DFT results

formula, symmetry, case, theory, remark, result, experimental value
Sc4OsCd3, P4/mmm, -, DFT-r2SCAN, -, cell volume per atom 20.4 Å3/atom, -
vertical WS₂/Sb₂Te₃ heterostructure of monolayers, -, -, r2SCAN+rVV10 with HSE06 band edges, this method failed a lab check: barrier for holes, valence-band edge of Sb₂Te₃ above that of WS₂ 0.650 eV, -
AuNb2Te4, P3m1, -, r2SCAN+rVV10, -, mean atoms-in-molecules (AIM) charge on Au -0.17 e; mean atoms-in-molecules (AIM) charge on Nb 1.16 e; mean atoms-in-molecules (AIM) charge on Te -0.54 e, -
amorphous Si61Ti24Li15 oxide, -, -, DFT-r2SCAN, a learned potential made the glass, dielectric constant κ (static) 6.74, -
B₄CY₂, Immm, -, DFT-r2SCAN, -, CIELAB lightness L* 68; a* (CIELAB colour) 7; CIE 1976 b* coordinate 1; C* (CIELAB color) 7, -
ordered In₀.₂₅Ga₀.₅Al₀.₂₅As, I4̄2m, -, TM, -, cell volume per atom 23.7 Å3/atom, -
Bi₂Nb, I4/mcm, -, r2SCAN+rVV10, -, modulus of rigidity 47 GPa; Young's modulus 122 GPa, -
H₄I₅Np, P1, -, r2SCAN+rVV10, -, in-plane hole effective mass 29 m₀; DOS effective mass m*_DOS (holes) 7.8 m₀; effective density of states for holes at room temperature 5.4e+20 per cm³; separation of the two highest valence bands in the VBM spin channel 0.04 eV; energy offset to the valence-band maximum of the other spin channel 0.09 eV, -
Br₄Cl₃Fr₈, C2/m, -, r2SCAN+rVV10, -, distance to the convex hull 67 meV atom⁻¹; D_calc 4.82 g cm⁻³; formation energy with SOC -1.903 eV atom⁻¹, -
Ir₂MnRuV₂, I4mm, -, vdW-DF, -, theoretical energy gap 0.00 eV, -
AuCrF₇, P1̄, -, r2SCAN+U+rVV10, -, D_calc 5.48 g cm⁻³, -
InVO₄ (indium orthovanadate), Pnma, -, r2SCAN+rVV10, -, D_calc 4.70 g cm⁻³; E_compound − E_competing phases 15 meV atom⁻¹; cohesion energy 5.46 eV atom⁻¹, InVO4 (phase not stated): density 4.61 g/cm³ (crystalline phase)
Ga2SbSe4, P4/nnc, "interstitial H, in the growth that favours it most", r2SCAN+rVV10 with HSE06 band edges, -, formation energy E_f of the defect with charge +1 for a Fermi level at the top of the valence band 0.43 eV; formation energy E_f of the defect with charge 0 for a Fermi level at the top of the valence band 1.51 eV; formation energy E_f of the defect with charge -1 for a Fermi level at the top of the valence band 3.22 eV, -
Rb2LiDyBr6, Fm-3m, -, r2SCAN+rVV10, -, shortest Li–Br bond length 2.67 angstrom; shortest Dy–Br bond length 2.76 angstrom; shortest Rb–Br bond length 3.84 angstrom, -
Br₃FrK₂, P3̄m1, -, r2SCAN+rVV10, -, 3p-projected electron count per K site in the occupied bands 6.0; occupied K 3p band centre relative to the VBM -11.46 eV; 4p-projected electron count per Br site in the occupied bands 5.8; occupied Br 4p band centre relative to the VBM -0.46 eV, -
Mg₂PtZn₆, P3̄m1, -, DFT-r2SCAN, -, cell volume per atom 16.1 Å3/atom, -
B₂GaN₂Sb, Fmm2, -, r2SCAN+rVV10, -, formation enthalpy -0.14 eV atom⁻¹, -
CsEuS₂, P6₃/mmc, -, r2SCAN+rVV10, -, mean atoms-in-molecules (AIM) charge on Cs 0.78 e; mean atoms-in-molecules (AIM) charge on Eu 1.77 e; mean atoms-in-molecules (AIM) charge on S -1.27 e, -
a-Zn₀.₇₈In₀.₁₄Sn₀.₀₈O₁.₁₅, -, -, r2SCAN+rVV10, a learned potential made the glass, material density 5.896 g cm⁻³; Young's modulus 99.393 GPa; mean cation coordination number 4.435; mean nearest-neighbour bond distance 2.018 angstrom; energy of formation -1.597 eV atom⁻¹, -
MoO₇TeZn₂(001) surface, P2₁, "Te-terminated, with O beneath, from the bulk band edges", DFT-HSE06, -, conduction band minimum below the vacuum level 2.88 eV, -
CoCN2, P63/mmc, -, DFT-r2SCAN, -, electron effective mass m* 3.80 m₀, -
GeO₇Sc₂Sn, Cm, -, DFT-r2SCAN, -, theoretical energy gap 4.27 eV, -
InZr2TiN5, Cmc21, -, DFT-r2SCAN, -, D_calc 6.51 g cm⁻³; E_compound − E_competing phases 110 meV atom⁻¹; cohesion energy 6.00 eV atom⁻¹, -
HfNaS₂, R3̄m, -, DFT-HSE06, -, wavenumber of the lowest-lying optical phonon at the Brillouin zone centre (negative if imaginary) 135.7 cm^-1, -